Computed values

## C6H2B2Br2Se4 in P-1, on the lattice of C6H2B2Cl2Se4
SCAN0 results
computed band-gap energy: 4.8 eV

## Li2LaSbTe3S in Pm
AM05 results
computed band-gap energy: 1.0 eV

## Mn2CrGeSe6 in R3
r2SCAN results
computed band-gap energy: 0.0 eV

## Ca1 Cu3 Pd1 Zn2 in Fmm2, +1.6% biaxial strain in the (001) plane
r2SCAN results
computed band-gap energy: 0.0 eV

## Al1 La2 Mg1 in Fm-3m
r2SCAN results
computed band-gap energy: 0.0 eV

## Mn2 Rh9 Ru1 in P4/mmm
r2SCAN results
computed band-gap energy: 0.0 eV

## Na2 O4 Sc1 Y1 in P2/m
HSE06 results
computed band-gap energy: 5.8 eV

## Ag2 Mn1 O4 Zn1 in P2/m
r2SCAN+U results
computed band-gap energy: 0.8 eV

## S7 Sb2 in P-1, -1% biaxial strain in the (001) plane
rev-vdW-DF2 results
computed band-gap energy: 0.8 eV

## Mg2 N1 Sc6 (111) surface in Fm-3m, 10.4 Å film
HSE06 results
computed band-gap energy: 0.0 eV

## Ge4 Hf1 Y1 in Amm2
r2SCAN results
computed band-gap energy: 0.0 eV

## Al3 La1 Sc2, (110)-oriented film, about 12 Å thick (on the ordered crystal's own axes), with Ga for the outermost Al
HSE06 results
computed band-gap energy: 0.0 eV